Simulation summary

r²SCAN+SOC gives Zn2AgMgSe4 (I-42m) a volume of the unit cell of 390.4 Å³ and a number of atoms in the cell of 16. r²SCAN predicts that InGeGaTe3 (I4mm) has a volume of the unit cell (Z = 2) of 338.2 Å³.